* VNi15Al4 in No. 83: r²SCAN net moment 2.51 μB/formula unit
* FeCo in No. 11: r²SCAN magnetic moment 4.69 μB/formula unit
* CaMnSn in No. 129: r²SCAN (remark: not the ground state) magnetic moment 4.28 μB/formula unit
* Cs2CoCl4F2 in I4/mmm: r²SCAN (remark: doubtful: the run may have ended in a false, metastable or unconverged electronic or spin state; another spin order may be lower) magnetic moment 3.05 μB per formula unit